Computed values

r2SCAN with spin–orbit coupling predicts that Sb4Se3 (R-3m) (remark: The undoped crystal's own electrons and holes change the coefficient by 10 μV/K or more up to 10²⁰ per cm³ at 300 K, up to 10²⁰ at 600 K and up to 10²⁰ at 900 K, and the second set's often at heavier doping and lower temperature too. Those values, of which some even have their sign reversed, hang on the overlap, and on giving electrons and holes the same relaxation time. r2SCAN can close a real gap. HSE06 gives these bands no gap) has a undoped Seebeck coefficient (a, 300 K) of 37 μV/K and a undoped Seebeck coefficient (a, 600 K) of 31 μV/K. r2SCAN with spin–orbit coupling gives Y4Te3S4 (C2/m, No. 12) a undoped Seebeck coefficient (best conducting, 900 K) of -895 μV/K, a undoped Seebeck coefficient (second, 900 K) of 790 μV/K and a undoped Seebeck coefficient (third, 900 K) of 444 μV/K. r2SCAN with spin–orbit coupling gives Li2TaO3 (C2/m, No. 12) (remark: The undoped crystal's own electrons and holes change the coefficient by 10 μV/K or more up to 10¹⁸ per cm³ at 600 K and up to 10¹⁹ at 900 K, and the second set's often at heavier doping and lower temperature too. Those values hang on the gap, and on giving electrons and holes the same relaxation time. r2SCAN usually makes a gap too narrow. HSE06 gives these bands a gap of 1.46 eV) a undoped Seebeck coefficient (600 K) of 15 μV/K and a undoped Seebeck coefficient (900 K) of 18 μV/K. HSE06 with spin–orbit coupling gives Ba2ZnSbP (P21/m, No. 11) a undoped Seebeck coefficient (600 K) of 289 μV/K and a undoped Seebeck coefficient (900 K) of 185 μV/K. r2SCAN with spin–orbit coupling gives antiperovskite Nd3InC (remark: The undoped crystal's own electrons and holes change the coefficient by 10 μV/K or more up to 10²¹ per cm³ at 300 K, up to 10²¹ at 600 K and up to 10²¹ at 900 K, and the second set's often at heavier doping and lower temperature too. Those values hang on the overlap, and on giving electrons and holes the same relaxation time. r2SCAN can close a real gap. In the DFT code and without spin-orbit coupling, HSE06 gives these bands no gap) a undoped Seebeck coefficient (300 K) of 13 μV/K, a undoped Seebeck coefficient (600 K) of 25 μV/K and a undoped Seebeck coefficient (900 K) of 27 μV/K. HSE06 with spin–orbit coupling predicts that Cd2TeSe (R3m, No. 160) has a undoped Seebeck coefficient (600 K) of -368 μV/K and a undoped Seebeck coefficient (900 K) of -274 μV/K. r2SCAN with spin–orbit coupling predicts that BiOSe (I4/mmm, No. 139) (remark: The undoped crystal's own electrons and holes change the coefficient by 10 μV/K or more up to 10¹⁹ per cm³ at 600 K and up to 10²⁰ at 900 K, and the second set's often at heavier doping and lower temperature too. Those values, of which some even have their sign reversed, hang on the gap, and on giving electrons and holes the same relaxation time. r2SCAN usually makes a gap too narrow. HSE06 gives these bands a gap of 0.86 eV) has a undoped Seebeck coefficient (a, 300 K) of -318 μV/K, a undoped Seebeck coefficient (a, 600 K) of -184 μV/K, a undoped Seebeck coefficient (a, 900 K) of -136 μV/K, a undoped Seebeck coefficient (c, 300 K) of -641 μV/K, a undoped Seebeck coefficient (c, 600 K) of -361 μV/K and a undoped Seebeck coefficient (c, 900 K) of -276 μV/K. HSE06 with spin–orbit coupling gives AuSn2As3 (Cc) a undoped Seebeck coefficient (best conducting, 300 K) of 20 μV/K, a undoped Seebeck coefficient (best conducting, 600 K) of 3 μV/K, a undoped Seebeck coefficient (best conducting, 900 K) of -8 μV/K, a undoped Seebeck coefficient (second, 300 K) of -73 μV/K, a undoped Seebeck coefficient (second, 600 K) of -93 μV/K and a undoped Seebeck coefficient (second, 900 K) of -95 μV/K. HSE06 with spin–orbit coupling predicts that SnTa3S6 (P63/mcm, No. 193) has a undoped Seebeck coefficient (a, 300 K) of 10 μV/K, a undoped Seebeck coefficient (a, 600 K) of 20 μV/K, a undoped Seebeck coefficient (a, 900 K) of 28 μV/K, a undoped Seebeck coefficient (c, 600 K) of 10 μV/K and a undoped Seebeck coefficient (c, 900 K) of 21 μV/K. r2SCAN with spin–orbit coupling gives Cu2SiO3 (Cmc21) a undoped Seebeck coefficient (900 K) of -565 μV/K. r2SCAN with spin–orbit coupling predicts that BiTeSe3 (P21/m) (remark: The undoped crystal's own electrons and holes change the coefficient by 10 μV/K or more up to 10²¹ per cm³ at 300 K, up to 10²¹ at 600 K and up to 10²¹ at 900 K, and the second set's often at heavier doping and lower temperature too. Those values, of which some even have their sign reversed, hang on the overlap, and on giving electrons and holes the same relaxation time. r2SCAN can close a real gap. HSE06 gives these bands no gap) has a undoped Seebeck coefficient (best conducting, 300 K) of 2 μV/K, a undoped Seebeck coefficient (best conducting, 600 K) of 2 μV/K, a undoped Seebeck coefficient (best conducting, 900 K) of -1 μV/K, a undoped Seebeck coefficient (second, 300 K) of -8 μV/K, a undoped Seebeck coefficient (second, 600 K) of -10 μV/K and a undoped Seebeck coefficient (second, 900 K) of -11 μV/K. r2SCAN with spin–orbit coupling predicts that BaSn2S3 (P21/m, No. 11) has a undoped Seebeck coefficient (900 K) of -98 μV/K.